Calculated properties

Task: estimate the r2SCAN+U result for HoCu3Fe4O12 in Im-3.
Answer: volume of the unit cell 398.4 Å³, number of atoms in the cell 40 and volume per atom 9.960 Å³

Q: What does LDA give for tetragonal In2WO6 in I-42m?
A: The volume of the unit cell (18 atoms) is 223.6 Å³.

Task: estimate the GGA-PBEsol result for tetragonal MoIrRh3Ni3 in P-4m2.
Answer: volume of the unit cell (8 atoms) 101.4 Å³ and volume per atom 12.68 Å³

Q: What does r²SCAN give for Y2In2Al in P4/mbm?
A: The volume of the unit cell is 253.2 Å³, the number of formula units Z is 2 and the volume per atom is 25.32 Å³.

Task: estimate the PET-MAD-S 1.6 (machine-learned potential) result for trigonal K3Mg2CdF9 in P-3m1.
Answer: volume of the unit cell (Z = 1) 207.4 Å³

Q: What does r²SCAN give for monoclinic Lu6As2Sb3Bi in C2/m?
A: The volume of the unit cell (Z = 2) is 639.4 Å³ and the volume per atom is 26.64 Å³.

Q: What does r2SCAN+rVV10 give for KInS2 in P212121?
A: The volume of the unit cell is 442.4 Å³ and the number of atoms in the cell is 16.

Q: What does r2SCAN+rVV10 give for orthorhombic LiY4Mg3 in Pmmm?
A: The volume of the unit cell is 218.1 Å³, the number of formula units Z is 1 and the volume per atom is 27.26 Å³.

Q: What does GGA-PBE give for cubic YNi in Pm-3m?
A: The volume of the unit cell is 38.78 Å³, the number of formula units Z is 1 and the volume per atom is 19.39 Å³.

Q: What does PET-OMat-S (machine-learned potential) give for trigonal Hg2SnS3 in P-3m1?
A: The volume of the unit cell (6 atoms) is 135.3 Å³.

Task: estimate the r²SCAN result for cubic LaCuSn in F-43m.
Answer: volume of the unit cell (12 atoms) 304.9 Å³ and volume per atom 25.41 Å³

Q: What does HSE give for A7 Sb?
A: The volume of the unit cell (hexagonal axes) is 186.9 Å³ and the number of atoms in the cell is 6.